Calculated properties

crystal & space group & method & result \\
\hline
MnP-type platinum monogermanide & No. 62 & DFT (PBE) & cell volume V 134.7 Å³; number of atoms in the cell 8; volume per atom 16.84 Å³ \\
Sc3MgCo2 & No. 166 & DFT (r2SCAN) & unit cell volume (hexagonal axes) 1301 Å³; number of atoms in the cell 72 \\
LiRh2OsO6 & Pmn21 & DFT (r2SCAN) & unit cell volume (20 atoms) 210.4 Å³; volume per atom 10.52 Å³ \\
Ag2IrNbS4 & No. 160 & r²SCAN+rVV10 & volume of the conventional unit cell (hexagonal axes, 24 atoms) 461.3 Å³ \\
HfTiAsSb & No. 186 & PET-OMAD-S (machine-learned potential) & cell volume V 162.1 Å³; number of formula units Z 2 \\
Rh3Ir & No. 65 & DFT (r2SCAN) & unit cell volume 110.6 Å³; number of formula units Z 2 \\
Co8InO13 & No. 148 & PBE+U & volume of the unit cell (hexagonal axes) 726.7 Å³; number of atoms in the cell 66 \\
ScTaO4 (scandium tantalate) & No. 36 & DFT (PBEsol) & unit-cell volume (Z = 4) 302.6 Å³ \\
PbTiAs2O8 & No. 147 & DFT (PBEsol) & unit-cell volume 161.7 Å³; number of formula units Z 1 \\
ZnSiP & Cm & r²SCAN+rVV10 & volume of the unit cell 226.1 Å³; number of atoms in the cell 12; volume per atom 18.84 Å³ \\
ZrAs2 (zirconium diarsenide) & No. 164 & DFT (r2SCAN) & conventional cell volume (Z = 1) 68.07 Å³; volume per atom 22.69 Å³ \\
In6AlGaN8 & No. 8 & GFN1-xTB (tight binding) & conventional cell volume 513.9 Å³; number of formula units Z 2 \\
Cs3RbTeHI & No. 107 & PET-MAD-S 1.6+D3(BJ) (machine-learned potential) & cell volume 622.1 Å³; number of formula units Z 2 \\
BSe & R3m & r²SCAN+rVV10 & unit cell volume (hexagonal axes, Z = 6) 195.7 Å³ \\
Li2In2Sn2Sb3As & Fmm2 & DFT (PBE) & cell volume (40 atoms) 1195 Å³; volume per atom 29.87 Å³ \\
Ag2Co5Cu & Cmmm & PET-OMat-S (machine-learned potential) & unit cell volume 204.1 Å³; number of formula units Z 2 \\
LaNbSi & I4/mmm & DFT (r2SCAN) & unit cell volume 279.0 Å³; number of atoms in the cell 12 \\
TlYTe2 & No. 194 & r²SCAN+rVV10 & conventional cell volume (Z = 2) 273.4 Å³ \\
Li3Ag3Au5 & No. 8 & DFT (r2SCAN) & cell volume V 362.3 Å³; number of formula units Z 2 \\
Ti3WNi2 & No. 123 & PET-OMat-S (machine-learned potential) & unit cell volume 86.82 Å³; number of formula units Z 1 \\
YScGa & P4/nmm & hybrid DFT (HSE06) & unit-cell volume 145.6 Å³; number of atoms in the cell 6 \\
NaSrTa2O6 & No. 65 & PET-OMAD-S (machine-learned potential) & volume of the conventional unit cell 251.8 Å³; number of atoms in the cell 20 \\
BeCN2 & No. 57 & r²SCAN+rVV10 & unit cell volume 141.6 Å³; number of formula units Z 4 \\
Pb3SiGe4 & No. 160 & hybrid DFT (HSE06) & volume of the unit cell (hexagonal axes, 24 atoms) 673.3 Å³ \\
BaCa2ZnSe4 & No. 63 & r²SCAN+rVV10 & volume of the conventional unit cell 862.7 Å³; number of formula units Z 4 \\
MgCN2 & I-4m2 & DFT (r2SCAN) & unit cell volume 111.3 Å³; number of atoms in the cell 8 \\
Sb2O2S & P21/m & r²SCAN+D4 & volume of the conventional unit cell (10 atoms) 216.5 Å³ \\
Ga2AlSb3 & P3m1 & PET-MAD-S 1.6 (machine-learned potential) & unit cell volume (Z = 1) 174.7 Å³ \\
Hf3Zr2VN6 & No. 156 & PET-OMAD-S (machine-learned potential) & volume of the unit cell (12 atoms) 131.8 Å³ \\
Heusler Ni2VGa & - & DFT (r2SCAN) & cell volume (16 atoms) 189.1 Å³; volume per atom 11.82 Å³ \\
SrInGaSe4 & No. 23 & DFT (r2SCAN) & unit cell volume 397.2 Å³; number of formula units Z 2 \\
TlInAl2Po4 & No. 97 & DFT (r2SCAN) & volume of the unit cell (Z = 2) 538.2 Å³ \\